Calculated properties

hexagonal Nb<sub>4</sub>NiS<sub>8</sub> (space group P6<sub>3</sub>/mmc, #194) by r2SCAN+rVV10 -> conventional cell volume 456.6 Å³, number of atoms in the cell 26, volume per atom 17.56 Å³
trigonal CrLiSe<sub>2</sub> (space group P-3m1, #164) by SevenNet-0 (machine-learned potential) -> cell volume 75.02 Å³, number of atoms in the cell 4
paraelectric LiNbO3 (space group R-3c) by r²SCAN -> volume of the conventional unit cell (hexagonal axes) 318.7 Å³, number of atoms in the cell 30, volume per atom 10.62 Å³
rhombohedral TlSrB<sub>2</sub>O<sub>6</sub> (space group R-3, #148) by r2SCAN-L -> unit-cell volume (hexagonal axes) 394.6 Å³, number of formula units Z 3
orthorhombic PtAcGe<sub>2</sub> (space group Cmcm, #63) by r²SCAN -> conventional cell volume 358.2 Å³, number of formula units Z 4
cubic MnZrNaH<sub>6</sub> (space group F-43m, #216) by r²SCAN -> volume of the unit cell (36 atoms) 277.2 Å³
Co2PdAl3 (space group P-3m1) by vdW-DF2 -> volume of the unit cell (Z = 1) 80.03 Å³
SrAgO2 (space group P4/mmm) by DFT-LDA -> cell volume V (4 atoms) 56.05 Å³, volume per atom 14.01 Å³